Computed values

With GGA-PBEsol, we obtain for hexagonal TaNbN2 in #174 a cell volume of 134.8 Å³ and a number of formula units Z of 3. Calculations on tetragonal CrAl8 in #139 with SevenNet-0 (machine-learned potential) yield a cell volume of 275.8 Å³, a number of atoms in the cell of 18 and a volume per atom of 15.32 Å³. Calculations on cubic KNbO3 with GGA-PBEsol yield a cell volume of 63.30 Å³, a number of atoms in the cell of 5 and a volume per atom of 12.66 Å³. With r²SCAN, we obtain for monoclinic Cs3RbBr8 in #8 a cell volume (24 atoms) of 1094 Å³ and a volume per atom of 45.58 Å³. Calculations on tetragonal MgPd2Zn in #139 with r²SCAN yield a cell volume of 117.4 Å³ and a number of atoms in the cell of 8. With GGA-PBEsol, we obtain for tetragonal Lu4FeCo3C4 in #115 a cell volume of 329.5 Å³ and a number of formula units Z of 2. With GGA-PBEsol, we obtain for Be3HgS4 in P-43m a cell volume (8 atoms) of 133.6 Å³. With SCAN, we obtain for B2 TiRu a cell volume (2 atoms) of 28.32 Å³.